DFT results

- MgIr6 (R-3): r2SCAN mean imaginary relative permittivity ε″ due to interband transitions in the 800–2500 nm range 90.0, ⟨σ$_{abs}$⟩/V over the 700–1350 nm band for a small sphere in H₂O 2.1 μm² per μm³, ⟨σ$_{abs}$⟩/V over the 400–700 nm band for a small sphere in H₂O 7.6 μm² per μm³